First-principles data

Crystal; Theory; Remark; Common logarithm of the doping limit per cubic centimetre
germanium-doped GaAs containing 5 mol% GaP, with a dopant concentration of 10^17.9 cm⁻³, grown at 1000 °C and anion share 0; r2SCAN; in holes, at the solubility limit; 20.40